Q: What does r²SCAN give for OPbZr3(010) surface in Cmcm (terminated by 2 Zr over Zr and, on the other side, terminated by 2 Pb over 2 Zr)?
A: The averaged surface energy E_surf is 1.54 J m⁻² and the directionally averaged mean tensile surface stress f is 3.2 N/m.

Task: estimate the r²SCAN result for OSb2Sr2Zn2(0001) surface in P63/mmc (terminated by SrO over Zn and, on the other side, terminated by Zn over Sb).
Answer: averaged surface energy E_surf 0.57 J m⁻² and directionally averaged mean tensile surface stress f 0.9 N/m

Task: estimate the r²SCAN result for Hf2Ru3Sb2(01-12) surface in R3m (terminated by half a layer of Ru over 2 Hf and, on the other side, terminated by half a layer of Ru over 2 Sb).
Answer: averaged surface energy E_surf 2.04 J m⁻² and directionally averaged mean tensile surface stress f 1.7 N/m

Task: estimate the r²SCAN result for LaNiO3(010) surface in Pnma (terminated by LaO over O and, on the other side, terminated by O over Ni).
Answer: averaged surface energy E_surf 1.70 J m⁻² and directionally averaged mean tensile surface stress f 2.5 N/m

Task: estimate the r²SCAN result for Ni5Pt6(1-12) surface in P1 (terminated by Ni5Pt6 over Ni5Pt6).
Answer: averaged surface energy E_surf 1.72 J m⁻² and directionally averaged mean tensile surface stress f 3.2 N/m

Task: estimate the r²SCAN result for hexagonal BaS3Ti(10-11) surface in P63/mmc (terminated by 2 S over Ti and, on the other side, terminated by BaS over Ti).
Answer: averaged surface energy E_surf 0.48 J m⁻² and directionally averaged mean tensile surface stress f 0.7 N/m

Q: What does r²SCAN give for Fe6GaSi(001) surface in P4/mmm (terminated by FeGa over 2 Fe and, on the other side, terminated by 2 Fe over FeSi)?
A: The averaged surface energy E_surf is 2.19 J m⁻² and the directionally averaged mean tensile surface stress f is 3.7 N/m.

Q: What does r²SCAN give for the (100) surface of Pb3ZrTi2O9 in Pmm2 (ending in ZrTi2O6 over Pb3O3 and, on the other side, ending in Pb3O3 over ZrTi2O6)?
A: The averaged surface energy E_surf is 0.81 J m⁻² and the directionally averaged mean tensile surface stress f is 1.6 N/m.

Task: estimate the r²SCAN result for Au2La(0001) surface in P6/mmm (terminated by 2 Au over La and, on the other side, terminated by La over 2 Au).
Answer: averaged surface energy E_surf 0.99 J m⁻² and directionally averaged mean tensile surface stress f -0.2 N/m

Q: What does r²SCAN give for C3GaV4(10-11) surface in P63/mmc (terminated by V over C (out of VC), Ga (out of VGa), V (out of VGa), V, V, C, C, VC, VGa, C, V (out of VGa) and V and, on the other side, terminated by Ga (out of VGa) over V, V, C, VC, Ga (out of VGa), C, V (out of VGa), V, V (out of VC), V, C, C, C and VC)?
A: The averaged surface energy E_surf is 2.29 J m⁻² and the directionally averaged mean tensile surface stress f is 3.6 N/m.

Q: What does r²SCAN give for AlMn2Nb(111) surface in Fm-3m (terminated by Mn over Al and, on the other side, terminated by Nb over Mn)?
A: The averaged surface energy E_surf is 2.17 J m⁻² and the directionally averaged mean tensile surface stress f is 1.6 N/m.

Task: estimate the r²SCAN result for Au4PdSr(10-10) surface in P-6m2 (terminated by half a layer of Au over SrAu and, on the other side, terminated by half a layer of Au over 2 Au).
Answer: averaged surface energy E_surf 1.02 J m⁻² and directionally averaged mean tensile surface stress f 1.3 N/m

Q: What does r²SCAN give for Mg23Th6(111) surface in Fm-3m (terminated by 3 Mg over Mg and, on the other side, terminated by 3 Th over 3 Mg)?
A: The averaged surface energy E_surf is 0.94 J m⁻² and the directionally averaged mean tensile surface stress f is 0.1 N/m.

Task: estimate the r²SCAN result for GaIr2Mn(100) surface in Fm-3m (terminated by 2 Ir over MnGa and, on the other side, terminated by MnGa over 2 Ir).
Answer: averaged surface energy E_surf 2.59 J m⁻² and directionally averaged mean tensile surface stress f 2.2 N/m

Task: estimate the r2SCAN+rVV10 result for the (111) surface of Pr3AlN in Pm-3m (ending in N over Pr3Al and, on the other side, ending in Pr3Al over N).
Answer: averaged surface energy E_surf 1.49 J m⁻² and directionally averaged mean tensile surface stress f 0.7 N/m

Task: estimate the r2SCAN+rVV10 result for AgInSe4Si(001) surface in I-4 (terminated by half a layer of In over 2 Se).
Answer: averaged surface energy E_surf 0.74 J m⁻², occupied surface-state level above the bulk VBM 0.68 eV, depth of empty surface states below the conduction band minimum 0.46 eV and directionally averaged mean tensile surface stress f 0.0 N/m

Task: estimate the r²SCAN result for AuHfZr(101) surface in I4mm (terminated by Hf over Zr and, on the other side, terminated by Au over Zr).
Answer: averaged surface energy E_surf 2.04 J m⁻² and directionally averaged mean tensile surface stress f 2.2 N/m

Task: estimate the r²SCAN result for GdO24Y15(001) surface in C2 (terminated by YO3 over 2 Y and, on the other side, terminated by YO2 over O, 2 Y, O, YO2, YO3 and GdY).
Answer: averaged surface energy E_surf 1.34 J m⁻², occupied surface-state level above the bulk VBM 0.30 eV, depth of empty surface states below the conduction band minimum 0.70 eV and directionally averaged mean tensile surface stress f 0.3 N/m

Task: estimate the r²SCAN result for the (10-11) surface of millerite (NiS) in R3m (ending in S over Ni and, on the other side, ending in 2 S over 2 Ni).
Answer: averaged surface energy E_surf 0.71 J m⁻² and directionally averaged mean tensile surface stress f 0.7 N/m

Q: What does r²SCAN give for Ba4HfO12Ru3(0001) surface in R-3m (terminated by Ru over Ba and, on the other side, terminated by 3 O over Ba and Ru)?
A: The averaged surface energy E_surf is 1.47 J m⁻² and the directionally averaged mean tensile surface stress f is -1.6 N/m.

Task: estimate the r²SCAN result for Gd3O24Y13(001) surface in C2 (terminated by YO3 over 2 Y and, on the other side, terminated by O over YO).
Answer: averaged surface energy E_surf 1.34 J m⁻², occupied surface-state level above the bulk VBM 0.31 eV, depth of empty surface states below the conduction band minimum 0.67 eV and directionally averaged mean tensile surface stress f 0.2 N/m